Simulation summary

crystal; space group; theory; result
SrLaNi4; F-43m; PET-OMat-S (machine-learned potential); unit cell volume (24 atoms) 400.1 Å³
PdNbO₄; Pnna, no. 52; r2SCAN meta-GGA; volume of the conventional unit cell (Z = 8) 600.5 Å³
SrFeIrO6; P312; r2SCAN meta-GGA; "volume of the conventional unit cell (Z = 1) 118.1 Å³; volume per atom 13.12 Å³"
MgPdHg₂; I4/mmm, no. 139; r2SCAN meta-GGA; "cell volume 147.3 Å³; number of formula units Z 2"
C15 ZrCr₂; -; r2SCAN meta-GGA; volume of the conventional unit cell (Z = 8) 401.5 Å³
NiRhBi₄; Cm, no. 8; r²SCAN+rVV10; unit cell volume (12 atoms) 289.4 Å³
MoSi2-type Au2Al; I4/mmm; mBEEF; volume of the unit cell (Z = 2) 95.23 Å³
AgCoIrO₆; P3̄1c, no. 163; r²SCAN+U; volume of the conventional unit cell (Z = 2) 197.1 Å³
TaVO₄; Cmmm, no. 65; DFT (PBEsol); "unit cell volume 130.8 Å³; number of atoms in the cell 12"
CuCrO₂; C2/m, no. 12; r²SCAN+U; cell volume V (8 atoms) 87.20 Å³
PtNi₆Al; P4/mmm, no. 123; PET-OMat-S (machine-learned potential); "cell volume (Z = 1) 93.43 Å³; volume per atom 11.68 Å³"
SnSi₃Ge₄; P3m1, no. 156; PET-OMat-S (machine-learned potential); "cell volume V (8 atoms) 191.2 Å³; volume per atom 23.90 Å³"
SbB₂N₃; P6̄m2, no. 187; PBE+D3(BJ); "unit cell volume 144.1 Å³; number of formula units Z 2"
Hg₂InBi₅; Cm, no. 8; DFT (PBEsol); conventional cell volume (Z = 2) 459.8 Å³
ZnMn₅Ir₂; Amm2, no. 38; MACE-MPA-0 (machine-learned potential); "unit cell volume 206.3 Å³; number of atoms in the cell 16; volume per atom 12.89 Å³"
Ni₄GeSi₇; P4̄3m, no. 215; DFT (PBEsol); "cell volume 159.7 Å³; number of formula units Z 1"